Simulation summary

Crystal	Symmetry	Theory	Remark	Result
CrTi$_7$F$_{24}$ (chromium titanium fluoride)	P$\bar{1}$, no. 2	r²SCAN+U	-	volume of the conventional unit cell 428.8 Å³; number of formula units Z 1; volume per atom 13.40 Å³
Ca2Cu3Ge5	Ibam	r2SCAN	-	volume of the conventional unit cell 715.6 Å³; number of atoms in the cell 40
Ti3NbP5	P3m1	r²SCAN+rVV10	-	volume of the conventional unit cell (Z = 8) 1139 Å³; volume per atom 15.82 Å³
B2 In1 N2 P1	P3m1, no. 156	vdW-DF3-opt2	-	volume of the conventional unit cell 146.5 Å³; number of atoms in the cell 12
chenite (Pb$_4$Cu(SO$_4$)$_2$(OH)$_6$)	-	r²SCAN+rVV10	-	volume of the conventional unit cell 321.3 Å³; number of atoms in the cell 27; volume per atom 11.90 Å³
intermetallic Ta$_3$Co	Pm$\bar{3}$n, no. 223	r²SCAN+rVV10	-	volume of the conventional unit cell 128.0 Å³; number of formula units Z 2
MnSnF$_4$ (manganese tin fluoride)	I4$_1$md, no. 109	PBE+U	-	volume of the conventional unit cell (Z = 4) 398.9 Å³; volume per atom 16.62 Å³
Al1 As2 Ga3 P2	Fmm2, no. 42	TM	doubtful: the cell isn't fully relaxed	volume of the conventional unit cell (32 atoms) 680.8 Å³; volume per atom 21.27 Å³
BaLuCuS$_3$ (barium lutetium copper sulfide)	Cmcm, no. 63	PET-MAD-S 1.6+D3(BJ) (machine-learned potential)	-	volume of the conventional unit cell (24 atoms) 524.6 Å³; volume per atom 21.86 Å³
layered hexagonal MgMoN$_2$	-	MACE-MPA-0 (machine-learned potential)	-	volume of the conventional unit cell 81.11 Å³; number of atoms in the cell 8; volume per atom 10.14 Å³
Ra2 S4 Si1	Pnma, no. 62	r²SCANh	-	volume of the conventional unit cell 845.0 Å³; number of formula units Z 4; volume per atom 30.18 Å³
Cs$_2$SrSnI$_6$ (cesium strontium tin iodide)	P4/mmm, no. 123	r²SCAN+rVV10	-	volume of the conventional unit cell (10 atoms) 493.8 Å³; volume per atom 49.38 Å³
Cs2 Rb2 Se1 Te1	Imma, no. 74	SevenNet-0 (machine-learned potential)	-	volume of the conventional unit cell 1252 Å³; number of formula units Z 4
PbBiTh$_4$N$_4$ (lead bismuth thorium nitride)	P$\bar{3}$m1, no. 164	r²SCAN+rVV10	-	volume of the conventional unit cell (Z = 1) 227.5 Å³
Ag6CdGa	P4/mmm	r2SCAN	-	volume of the conventional unit cell 139.5 Å³; number of atoms in the cell 8; volume per atom 17.43 Å³
intermetallic RhCo	P$\bar{6}$m2, no. 187	PBEsol	-	volume of the conventional unit cell 24.52 Å³; number of atoms in the cell 2